Calculated properties

[r2SCAN] Ta2NiRh3 in C2: unit cell volume (12 atoms) = 176.2 Å³